Computed values

DFT-PBEsol predicts that AlAgCs₂Cl₆ (Fm3̄m) has a unit cell volume of 1030 Å³, a number of formula units Z of 4 and a volume per atom of 25.74 Å³.
DFT (r2SCAN) gives cubic perovskite HfSrO₃ a unit-cell volume of 69.21 Å³ and a number of formula units Z of 1.